DFT results

potassium selenocyanate [P2₁/c]; r²SCAN+rVV10 and r²SCAN; strongest infrared line: 2101 cm-1; strongest infrared line's intensity: 358 km/mol; total infrared intensity: 844 km/mol; highest polar longitudinal frequency: 2116 cm-1
Na₃CoO₃ [P-1]; r²SCAN+U and HSE06; strongest infrared line: 617 cm-1; strongest infrared line's intensity: 766 km/mol; total infrared intensity: 2566 km/mol; highest polar longitudinal frequency: 736 cm-1
Lu2Co(SO4)2(TeO3)2 [P-1]; r²SCAN+U and HSE06; strongest infrared line: 1147 cm-1; strongest infrared line's intensity: 2313 km/mol; total infrared intensity: 14794 km/mol; highest polar longitudinal frequency: 1216 cm-1
Nd₅As₂O₁₀Cl [C2/m]; r2SCAN; strongest infrared line: 615 cm-1; strongest infrared line's intensity: 1757 km/mol; total infrared intensity: 13929 km/mol; highest polar longitudinal frequency: 767 cm-1